{"formula": "RbCd2BO3Br2", "sg": "R32", "xc": "HSE06", "volume of the conventional unit cell (hexagonal axes) [Å³]": 751.1, "number of formula units Z": 3}